Computed values

crystal  symmetry  method  cell volume V (24 atoms) [Å³]  volume per atom [Å³]
SnC3Si20  P3m1  GFN1-xTB (tight binding)  462.7  19.28